{"formula": "NiLiO2", "sg": "No. 115", "xc": "GGA-PBEsol", "unit cell volume [Å³]": 78.14, "number of formula units Z": 2}
{"formula": "FeMgLiF6", "sg": "No. 163", "xc": "PBE+U", "unit cell volume [Å³]": 197.5, "number of atoms in the cell": 18}
{"formula": "Laves phase CsBi2", "sg": "Fd-3m", "xc": "r²SCAN", "unit cell volume (Z = 8) [Å³]": 927.8}
{"formula": "CuPt-ordered Ga2PAs", "sg": "No. 160", "xc": "r2SCAN+D3(BJ)", "unit cell volume (hexagonal axes) [Å³]": 254.0, "number of formula units Z": 3}
{"formula": "HfVO4", "sg": "P21/m", "xc": "GGA-PBE", "unit cell volume (12 atoms) [Å³]": 219.9}
{"formula": "demicheleite-(I) (BiSI)", "sg": "No. 62", "xc": "MACE-MPA-0 (machine-learned potential)", "unit cell volume [Å³]": 403.4, "number of atoms in the cell": 12, "volume per atom [Å³]": 33.62}
{"formula": "Zn3CdCaSe5", "sg": "No. 44", "xc": "r²SCAN", "unit cell volume (Z = 2) [Å³]": 521.9}
{"formula": "Zn3Mg2Te5", "sg": "No. 119", "xc": "r2SCAN+D3(BJ)", "unit cell volume [Å³]": 601.1, "number of formula units Z": 2}